Formula; Space group; System; Method; Remark; Result
Ce2Fe2O3S2; I4/mmm; -; r2SCAN; -; "electrons per atom (filled shells, Ce 5d) 1.3; band centre from the Fermi level (filled shells, Ce 5d) -4.81 eV; electrons per atom (filled shells, Ce 4f) 1.1; band centre from the Fermi level (filled shells, Ce 4f) -0.80 eV; electrons per atom (filled shells, Fe 3d) 6.4; band centre from the Fermi level (filled shells, Fe 3d) -3.19 eV"
La2Pd3Zn2; C2/m; -; r2SCAN; -; "width of hyperbolic range 0.00 eV; mean interband ε2 from 800 to 2500 nm 39"
P2TeSe6; R3; -; HSE06 with spin–orbit coupling; -; undoped conductivity over relaxation time (900 K) 0.00067 ×10¹⁸ per Ω m s
Fm-3m Rh2P(100) on P63/mmc WS2(0001); -; -; r2SCAN+rVV10 with HSE06 band edges; this method failed a lab check: a barrier's change between two metals on one substrate; "electron barrier 0.58 eV; hole barrier 0.92 eV"
Cu3AgIn2; P1; -; PET-OMat-S (machine-learned potential); doubtful; elastic Debye temperature 261.4 K
Y6MoO12; R-3; -; MACE-MPA-0+D3(BJ) (machine-learned potential); without LO-TO splitting; highest zone-center phonon frequency 740 cm-1
MgZnO2; R-3m; chlorine dopant on an oxygen site (ClO); r2SCAN with HSE06 band edges; -; transition level below conduction band (+1/0) 0.02 eV
HfCo3Ga2; Cmmm; -; r2SCAN; -; net magnetic moment 0.00 μB/atom
K2CaCdSb2; P-4m2; -; HSE06; -; "lattice constant a 4.999 Å; lattice constant c 8.412 Å; density 3.745 g/cm³; mean distance to the nearest neighbour 3.262 Å; shortest distance from K to its first shell of neighbours 3.658 Å; longest distance from K to its first shell of neighbours 3.892 Å"
Ti9C6Sb2; P-31m; -; r2SCAN; -; "density 5.32 g/cm³; energy above competing phases 42 meV/atom; cohesive energy 6.30 eV/atom; states at Fermi level 0.42 per eV per atom"
NaAgTcCl6; P-31c; -; r2SCAN; -; "hole mass (in the ab plane) 5.0 m_e; hole mass (along c) 3.1 m_e"
TlTaSe3; Pnma; (001) surface, 14.7 Å film; r2SCAN; -; surface energy 0.13 J/m2
Zr4ON3F5; P21/c; -; r2SCAN; -; "hole mass (along b) 0.51 m_e; hole mass (along a) 4.9 m_e; hole mass (along c) 31 m_e"
CuC5NH5Cl3; P-1; -; r2SCAN+rVV10; -; mean electron effective mass 32.00 m_e
Ag3MnF7; Cm; (010) surface, 7.1 Å film; HSE06; doubtful: this k-mesh is coarse for a metal; surface ionization energy 7.83 eV
Cu2ZnIrO6; R3; -; r2SCAN; -; formation energy -0.86 eV/atom